Crystal & Functional & Electron occupation of the 4d subshell per yttrium atom & Centre of gravity of the occupied Y 4d states with respect to the Fermi energy [eV] \\
\hline
D019 YMg$_{3}$ & r2SCAN & 2.9 & -1.07 \\